Computed values

formula; symmetry; functional; result
CoPSe; P21/c; r2SCAN meta-GGA; unit cell volume (12 atoms) 178.5 Å³
CuAu-ordered CuInS2; P-4m2; PET-OMat-S+D3(BJ) (machine-learned potential); unit cell volume (4 atoms) 83.64 Å³
Ge2Sb2Se2Te3; Cm; SevenNet-0 (machine-learned potential); "unit cell volume 560.3 Å³; number of atoms in the cell 18"
Br2PuRbTe; Cmcm; r2SCAN+rVV10; unit cell volume (20 atoms) 745.0 Å³